First-principles data

Q: What does r2SCAN give for HfInSbO6 [P-31c, no. 163]?
A: The Cv (T = 50 K) is 26.1 J/(mol K), the Cv (T = 100 K) is 66.6 J/(mol K), the Cv (T = 200 K) is 131.4 J/(mol K), the Cv (T = 298 K) is 169.2 J/(mol K), the Cv (T = 600 K) is 207.0 J/(mol K) and the Cv (T = 1000 K) is 217.8 J/(mol K).

Task: estimate the r2SCAN result for YB4 [P4/mbm, no. 127].
Answer: vibrational contribution to the entropy at 50 K 2.0 J/(mol K), vibrational contribution to the entropy at 100 K 11.5 J/(mol K), vibrational contribution to the entropy at 200 K 34.5 J/(mol K), vibrational contribution to the entropy at 298 K 58.5 J/(mol K), vibrational contribution to the entropy at 600 K 121.0 J/(mol K) and vibrational contribution to the entropy at 1000 K 177.5 J/(mol K)

Q: What does r2SCAN give for Sc5ZrCo4 [P4/mmm]?
A: The ΔE_hull is 35 meV per atom, the atomization energy per atom is 4.70 eV atom⁻¹, the electronic DOS g(E_F) is 0.49 per eV per atom, the unrenormalised electronic heat capacity coefficient is 11.6 mJ/(mol K²) and the density is 5.33 g/cm³.

Q: What does PBEsol+DMFT give for Ca3Cu2O5 [Immm] (-1% biaxial strain in the (010) plane) (remark: doubtful: the run may have ended in a false, metastable or unconverged electronic or spin state)?
A: The Sommerfeld coefficient γ is 24.41 mJ/(mol K²).

Task: estimate the r2SCAN result for MgCuO2 [I4_1/amd, no. 141].
Answer: Cv (T = 50 K) 6.8 J/(mol K), Cv (T = 100 K) 26.4 J/(mol K), Cv (T = 200 K) 60.4 J/(mol K), Cv (T = 298 K) 77.6 J/(mol K), Cv (T = 600 K) 93.2 J/(mol K) and Cv (T = 1000 K) 97.2 J/(mol K)

Q: What does r2SCAN give for PbTh7 [Fm-3m, no. 225]?
A: The ΔE_hull is 44 meV per atom, the atomization energy per atom is 5.65 eV atom⁻¹, the electronic DOS g(E_F) is 1.42 per eV per atom, the unrenormalised electronic heat capacity coefficient is 26.72 mJ/(mol K²), the density is 12.18 g/cm³ and the formation energy with SOC is -0.094 eV atom⁻¹.

Task: estimate the r2SCAN result for Ni4TiZr2As4 [Pm, no. 6].
Answer: ΔE_hull 37 meV per atom, atomization energy per atom 5.01 eV atom⁻¹, electronic DOS g(E_F) 0.24 per eV per atom, unrenormalised electronic heat capacity coefficient 6.2 mJ/(mol K²) and density 7.38 g/cm³

Task: estimate the r2SCAN result for Ga3FeTi2 [P6_3/mmc, no. 194].
Answer: ΔE_hull 56 meV per atom, atomization energy per atom 4.13 eV atom⁻¹, electronic DOS g(E_F) 0.64 per eV per atom, unrenormalised electronic heat capacity coefficient 9.00 mJ/(mol K²) and density 6.83 g/cm³

Q: What does r2SCAN give for Ti2CAs [P6_3/mmc, no. 194]?
A: The ΔE_hull is 14 meV per atom, the atomization energy per atom is 5.97 eV atom⁻¹, the electronic DOS g(E_F) is 0.64 per eV per atom, the unrenormalised electronic heat capacity coefficient is 6.04 mJ/(mol K²) and the density is 5.72 g/cm³.

Q: What does r2SCAN give for Ta2CaF11 [Ibam, no. 72]?
A: The ΔE_hull is 47 meV per atom, the atomization energy per atom is 5.56 eV atom⁻¹, the electronic DOS g(E_F) is 0.06 per eV per atom, the unrenormalised electronic heat capacity coefficient is 2.1 mJ/(mol K²), the density is 5.11 g/cm³ and the formation energy with SOC is -3.578 eV atom⁻¹.

Q: What does PBEsol give for B5N3P2 [Imm2]?
A: The lowest ω_opt(Γ) (< 0 if imaginary) is 271.6 cm-1, the linear CTE α_avg (300 K) is 2.874 ppm/K, the Grüneisen constant γ at 300 K is 0.856, the heat capacity at constant pressure (300 K) is 119.0 J/(mol K) and the S at 298.15 K is 67.43 J/(mol K).

Q: What does r²SCAN+rVV10 give for BiAu2Ca2 [Cmmm, no. 65]?
A: The ΔE_hull is 0.0 meV per atom, the atomization energy per atom is 3.76 eV atom⁻¹, the electronic DOS g(E_F) is 0.24 per eV per atom, the unrenormalised electronic heat capacity coefficient is 2.85 mJ/(mol K²), the density is 9.14 g/cm³ and the formation energy with SOC is -0.827 eV atom⁻¹.